DFT results

DFT (r2SCAN) run on ZrTi4Ga2 in Cmmm finished: unit cell volume (14 atoms) = 247.8 Å³, volume per atom = 17.70 Å³
PBE+U run on Cs2F6MnZn in #123 finished: conventional cell volume = 164.1 Å³, number of atoms in the cell = 10
DFT (PBE) run on N3Sc2Y in #11 finished: conventional cell volume (12 atoms) = 151.4 Å³, volume per atom = 12.61 Å³
DFT (r2SCAN) run on AgCuTi in #194 finished: unit cell volume = 89.34 Å³, number of formula units Z = 2, volume per atom = 14.89 Å³
DFT (r2SCAN) run on B7Ba2N3O8 in #5 finished: conventional cell volume (40 atoms) = 507.2 Å³
PBE+U run on EuGe2Pt2Sm in #59 finished: volume of the conventional unit cell = 512.2 Å³, number of atoms in the cell = 24
hybrid DFT (HSE06) run on BGe11Mn11O36Y in #1 finished: unit cell volume (60 atoms) = 720.0 Å³
DFT (PBEsol) run on Sc3IrPt2 in C2/m finished: conventional cell volume (Z = 2) = 203.6 Å³, volume per atom = 16.97 Å³